First-principles data

At the TPSS level, Cd5Hg2S6Se in Imm2, no. 44 shows a calculated band gap of 0.47 eV.